When monolayer tin disulfide stacked on monolayer bismuth selenide is calculated with r2SCAN+rVV10, the interface binding energy is 12.78 meV/Å² and the vertical distance between the layers is 3.421 angstrom. When Pb2Sn6Se7S in Cm is calculated with SOGGA (remark: doubtful: it includes the strain energy of another functional's geometry), the ΔH_f is -0.45 eV atom⁻¹. We ran DFT (r2SCAN) on Ba2Ni2Sn2N in C2/m and found that its single-crystal elastic constant C44 is 26.7 GPa, its single-crystal elastic constant C55 is 22.2 GPa, its single-crystal elastic constant C66 is 25.6 GPa, its single-crystal elastic constant C15 is -7.0 GPa, its single-crystal elastic constant C25 is 5.3 GPa and its single-crystal elastic constant C35 is 1.1 GPa. Experimentally, unstrained As (amorphous) has a band gap of 1.18 eV (300 K). We ran r2SCAN+D3(BJ) on gray As in R-3m (-3% uniaxial strain along [11-20], other dimensions held) and found that its computed band gap is 0.00 eV. When Zr2Ru5SnSi2 in P4/mbm is calculated with DFT (r2SCAN), the imaginary part of the interband dielectric function at 0.5 eV is 23, the imaginary part of the interband dielectric function at 0.75 eV is 13, the imaginary part of the interband dielectric function at 1 eV is 11, the imaginary part of the interband dielectric function at 1.25 eV is 14, the imaginary part of the interband dielectric function at 1.5 eV is 20 and the imaginary part of the interband dielectric function at 2 eV is 22. We ran DFT (r2SCAN) on Y2Si3O3N4 melilite and found that its atomic volume is 11.8 Å3/atom. Measurements on unstrained MgSe (halite type, Fm-3m) find a refractive index of 2.48 (at 589 nm). When MgSe in P42/mnm (+1.6% biaxial strain in the (100) plane) is calculated with G0W0+BSE, the index of refraction at 589 nm (excitons included) is 2.207. When Al2(CN2)3 in R-3c is calculated with a fit to the RPA's screening (on r2SCAN's bands), the range-separation parameter μ is 1.39 Å⁻¹.